DFT results

## SnSiO4 (space group Cmmm, orthorhombic)
r2SCAN results
unit cell volume: 118.2 Å³
number of formula units Z: 2

## BaPtP (space group P2_13, cubic)
r2SCAN+rVV10 results
unit cell volume: 279.7 Å³
number of atoms in the cell: 12

## Ba2Ta2O7 (space group Fd-3m, cubic)
PBE results
unit cell volume (Z = 8): 1320 Å³
volume per atom: 15.00 Å³

## ZnInGaSe4 (space group I-4, tetragonal)
r2SCANh results
unit cell volume (14 atoms): 358.4 Å³
volume per atom: 25.60 Å³